DFT results

Task: estimate the r2SCAN+rVV10 with HSE06 band edges result for CuAu(101) on top of spinel-type MgGa2O4(001).
Answer: Schottky barrier height for electrons 2.22 eV